Calculated properties

## Hf8HgGa2C4Bi4 (Pmm2)
r2SCAN+rVV10 results
magnetic moment per formula unit: 0.00 μB

## HfTiSbSe6 (P312)
r2SCAN+rVV10 results
magnetic moment per formula unit: 0.00 μB

## HfTiNbVO8 (Cm)
r2SCAN results
remark: another spin order may be lower
magnetic moment per formula unit: 2.00 μB

## RaTeI (P4bm)
r2SCAN results
magnetic moment per formula unit: 0.00 μB

## Ta4MoWCo2 (P4/mmm)
PBE results
remark: another spin order may be lower
magnetic moment per formula unit: 2.04 μB

## SrSn3S4 (P2_1)
r2SCAN+rVV10 results
magnetic moment per formula unit: 0.00 μB

## Sb2OSe2 (P4/nmm)
HSE06+D3 results
magnetic moment per formula unit: 0.00 μB

## NaAuO2 (C2/m)
r2SCAN+rVV10 results
magnetic moment per formula unit: 0.00 μB

## FeNiLi2 (P4mm)
PBEsol results
remark: another spin order may be lower
magnetic moment per formula unit: 2.67 μB

## CdSe (P4/nmm)
HSEsol results
magnetic moment per formula unit: 0.00 μB

## kyanite-type Al2GeO5
HSE06 results
magnetic moment per formula unit: 0.00 μB

## Cu3O (I-4m2)
r2SCAN results
magnetic moment per formula unit: 0.00 μB

## PrAu2In (Fm-3m)
LDA results
remark: other calculations of this phase find no net moment
magnetic moment per formula unit: 2.10 μB

## Dy3Y2S7 (C2/m)
r2SCAN results
remark: 4f moments left out
magnetic moment per formula unit: 0.00 μB

## Ag2MnF6 (C2/m)
PBEsol+SOC results
magnetic moment per formula unit: 3.00 μB

## Hf4WO11 (C2)
HSE06 results
magnetic moment per formula unit: 0.00 μB